{"compound": "ordered Mg0.5Zn0.5Se", "space_group": "I-42d, no. 122", "system": "(101) slab, top layer half a plane of Se, then Mg", "method": "r²SCAN+rVV10", "outward displacement of the outermost Se atoms relative to the slab centre [Å]": 0.10}
{"compound": "AuInO2", "space_group": "R-3m", "system": "(01-12) surface, ending in O over AuIn", "method": "DFT (r2SCAN)", "outward displacement of the outermost O atoms relative to the slab centre [Å]": -0.04}
{"compound": "Hg2GeSiAs4", "space_group": "I-4", "system": "(110) surface, ending in half a plane of HgGe over As", "method": "r²SCAN+rVV10", "outward displacement of the outermost Ge atoms relative to the slab centre [Å]": -1.01, "outward displacement of the outermost Hg atoms relative to the slab centre [Å]": -0.85}
{"compound": "Gd5Ir2", "space_group": "C2/c, no. 15", "system": "(100) slab, top layer Gd, then Ir", "method": "DFT (r2SCAN)", "outward displacement of the outermost Gd atoms relative to the slab centre [Å]": -0.14}
{"compound": "Mg5Rh2", "space_group": "P6_3/mmc, no. 194", "system": "(10-10) slab, top layer half a plane of Mg, then Mg", "method": "DFT (r2SCAN)", "outward displacement of the outermost Mg atoms relative to the slab centre [Å]": 0.07}
{"compound": "AlRhO3", "space_group": "P63/mmc", "system": "(10-11) surface, ending in half a plane of Rh over 2 O", "method": "DFT (r2SCAN)", "outward displacement of the outermost Rh atoms relative to the slab centre [Å]": -0.41}
{"compound": "BaPd5", "space_group": "P6/mmm, no. 191", "system": "(10-11) slab, top layer half a plane of Pd, then Pd and BaPd2", "method": "DFT (r2SCAN)", "outward displacement of the outermost Pd atoms relative to the slab centre [Å]": -0.10}
{"compound": "YCo(CN)6", "space_group": "P6_3/mmc, no. 194", "system": "(10-10) slab, top layer 2 N, then Y", "method": "DFT (r2SCAN)", "outward displacement of the outermost N atoms relative to the slab centre [Å]": 0.26}
{"compound": "HfCo2Si2", "space_group": "I4/mmm", "system": "(101) surface, ending in Si over Co", "method": "DFT (r2SCAN)", "outward displacement of the outermost Si atoms relative to the slab centre [Å]": 0.01}
{"compound": "La3MnGaS7", "space_group": "P6_3, no. 173", "system": "(11-20) slab, top layer La, then LaS2", "method": "DFT (r2SCAN)", "outward displacement of the outermost La atoms relative to the slab centre [Å]": -0.40}
{"compound": "Sr2ZnBiN", "space_group": "P2_1/m, no. 11", "system": "(001) slab, top layer Sr, then Bi", "method": "r²SCAN+rVV10", "outward displacement of the outermost Sr atoms relative to the slab centre [Å]": -0.15}
{"compound": "RbCaFe4As4", "space_group": "P4/mmm, no. 123", "system": "(101) slab, top layer As, then As and Fe", "method": "DFT (r2SCAN)", "outward displacement of the outermost As atoms relative to the slab centre [Å]": -0.09}
{"compound": "TaO2", "space_group": "P2_1/c, no. 14", "system": "(11-1) slab, top layer O, then O and Ta", "method": "DFT (r2SCAN)", "outward displacement of the outermost O atoms relative to the slab centre [Å]": -0.20}
{"compound": "Ba2RuF8", "space_group": "C2/m, no. 12", "system": "(010) slab, top layer 2 F, then Ba2RuF4", "method": "DFT (r2SCAN)", "outward displacement of the outermost F atoms relative to the slab centre [Å]": -0.13}
{"compound": "Mg5Zn2", "space_group": "C2/c", "system": "(100) surface, ending in Mg over MgZn", "method": "DFT (r2SCAN)", "outward displacement of the outermost Mg atoms relative to the slab centre [Å]": -0.06}
{"compound": "SrZn2As2", "space_group": "P-3m1, no. 164", "system": "(10-11) slab, top layer Zn, then As", "method": "DFT (r2SCAN)", "outward displacement of the outermost Zn atoms relative to the slab centre [Å]": -0.61}
{"compound": "high-pressure cubic PdF2", "system": "(100) slab, top layer F, then Pd", "method": "DFT (r2SCAN)", "outward displacement of the outermost F atoms relative to the slab centre [Å]": -0.07}
{"compound": "ScSbTe3", "space_group": "Pnma", "system": "(101) surface, ending in Sb over half a plane of Te and Te", "method": "r²SCAN+rVV10", "outward displacement of the outermost Sb atoms relative to the slab centre [Å]": -0.26}
{"compound": "MgNb2S4", "space_group": "Pnnm, no. 58", "system": "(130) slab, top layer S, then S and 2 Nb", "method": "DFT (r2SCAN)", "outward displacement of the outermost S atoms relative to the slab centre [Å]": 0.00}
{"compound": "LaFeSi2", "space_group": "Cmcm, no. 63", "system": "(100) slab, top layer LaFeSi2, then LaFeSi2", "method": "DFT (r2SCAN)", "outward displacement of the outermost Fe atoms relative to the slab centre [Å]": -0.41, "outward displacement of the outermost La atoms relative to the slab centre [Å]": -0.04}
{"compound": "HoPdGa", "space_group": "Pnma, no. 62", "system": "(101) slab, top layer HoPd, then Ho", "method": "DFT (r2SCAN)", "outward displacement of the outermost Ho atoms relative to the slab centre [Å]": -0.16, "outward displacement of the outermost Pd atoms relative to the slab centre [Å]": -0.35}
{"compound": "gamma-CuTi-type TiAg", "system": "(101) slab, top layer Ti, then Ag", "method": "DFT (r2SCAN)", "outward displacement of the outermost Ti atoms relative to the slab centre [Å]": -0.21}
{"compound": "CaPd2Si2", "space_group": "I4/mmm", "system": "(101) surface, ending in half a plane of Ca over Pd", "method": "DFT (r2SCAN)", "outward displacement of the outermost Ca atoms relative to the slab centre [Å]": -0.20}
{"compound": "ZnAl2Te4", "space_group": "I-4", "system": "(110) surface, ending in half a plane of AlTe2 over Te", "method": "r²SCAN+rVV10", "outward displacement of the outermost Al atoms relative to the slab centre [Å]": -0.54}